Heusler MnNi2Sn [Fm-3m] by r2SCAN => net magnetic moment 4.40 μB per formula unit
Na4FeOsW2O12 [P-1] by r2SCAN+U => net magnetic moment 0.00 μB per formula unit
beta-NaFeO2-type MgN2Si by HSE06 => net magnetic moment 0.00 μB per formula unit
Ag4CoNi2Pt [I4mm] by optB88-vdW (remark: another spin order may be lower) => net magnetic moment 2.36 μB per formula unit
Co2Ni6Pt [C2/m] by r2SCAN => net magnetic moment 8.38 μB per formula unit
CuNi2Ru [R3m] by HSE06 (remark: doubtful; another spin order may be lower) => net magnetic moment 3.05 μB per formula unit
B2CdO6Ti [P-31c] by r2SCAN+rVV10 => net magnetic moment 0.00 μB per formula unit
CsLiMgH4 [P4/nmm] by r2SCAN => net magnetic moment 0.00 μB per formula unit
BCo3O6 [P2_1] by r2SCAN+U => net magnetic moment 0.00 μB per formula unit
GaSbSi [P4_12_12] by r2SCANh => net magnetic moment 0.00 μB per formula unit
Fe2MnSi [Fm-3m] by PBE => net magnetic moment 0.00 μB per formula unit
AlSbFe2O6 [R3] by PBE => net magnetic moment 0.00 μB per formula unit
IrRhCo10Ni2 [Pm] by r2SCAN (remark: another spin order may be lower) => net magnetic moment 21.00 μB per formula unit
Ni2Rh5 [I4/mmm] by r2SCAN => net magnetic moment 3.03 μB per formula unit
Nb5Ir3 [P63/mcm] by PBE => net magnetic moment 0.00 μB per formula unit
Co3Cu2La [P6/mmm] by HSE06 (remark: other calculations of this phase find no net moment) => net magnetic moment 4.28 μB per formula unit
Ni2In-type Fe2Ge by HSE06 (remark: another spin order may be lower) => net magnetic moment 5.89 μB per formula unit
Rb2AgCu2Cl6 [C2/m] by r2SCAN+rVV10 => net magnetic moment 0.00 μB per formula unit
α-O8V2Zn3 by r2SCAN => net magnetic moment 0.00 μB per formula unit
IrSe6V2 [P-1] by r2SCAN+rVV10 => net magnetic moment 1.45 μB per formula unit
As4In3KLi2 [I-4m2] by r2SCAN => net magnetic moment 0.00 μB per formula unit
Co2CuAl [I4/mmm] by LAK => net magnetic moment 3.20 μB per formula unit
MgV2B6 [P6/mmm] by PBE => net magnetic moment 0.00 μB per formula unit
Hg2Pb [Cmmm] by r2SCAN => net magnetic moment 0.00 μB per formula unit